Calculated properties

[DFT (r2SCAN)] Na2SrCdAs2 (Pmc21): crystal density = 4.38 g cm⁻³, energy relative to competing phases = -38 meV/atom, cohesive energy = 2.62 eV atom⁻¹
[r2SCAN] GeO2 (dopant: Ga, doping density: 10^16.3/cm³, growth: 1000 °C at anion share 1): Fermi level at room temperature = 0.200 eV, supersaturation expressed as a chemical potential difference = -1.94 eV
[DFT (r2SCAN)] GaFeAs2 (No. 122): average volume per atom = 22.1 Å³ per atom
[r2SCAN+rVV10, averaged at 300 K] silver sulfide (No. 63): mean hole effective mass mh* = 0.522 m_0; vs measured: Ag2S (α, monoclinic, P21/c): hole mass 7.8 m_e (density-of-states)